Simulation summary

* K2EuBr4 (space group Pbam): r²SCAN+rVV10 net moment 1.0 μB per atom
* LiMnC (space group P4/nmm): DFT-PBEsol shear modulus 58 GPa, Young's modulus 152 GPa
* BaSrMg2Si2 (space group P4mm): DFT-r2SCAN mean phonon frequency 173 cm-1, Debye temperature of the mean phonon frequency 332 K, widest phonon gap 18 cm-1, zero point energy 32.2 meV/atom, isochoric specific heat at 298 K 0.424 J/(g K)
* cubic CdSe(111)A on tetragonal BaSe3(100): r²SCAN+rVV10 with HSE06 band edges valence offset (film less substrate) -0.09 eV, conduction offset (film less substrate) -0.55 eV
* CrMn2SbN (space group P4/mmm): r²SCAN + spin-orbit coupling orbital moments (spins along a, Sb) 0.001 μB
* MgAu5Sb (space group P4/mmm): DFT-r2SCAN electrons per atom (filled shells, Au 5d) 9.7, band centre from the Fermi level (filled shells, Au 5d) -4.69 eV, electrons per atom (filled shells, Sb 5s) 1.9, band centre from the Fermi level (filled shells, Sb 5s) -9.32 eV, electrons per atom (filled shells, Sb 5p) 3.5, band centre from the Fermi level (filled shells, Sb 5p) -3.65 eV
* AsCl3 (space group R-3), at 3 GPa: HSE06+D3 change in volume -26.88 %
* GaSb2Te4 (space group R-3m): r²SCAN+rVV10 density 6.45 g/cm³, energy above competing phases 76 meV/atom, cohesive energy 2.80 eV/atom, states at Fermi level 0.45 per eV per atom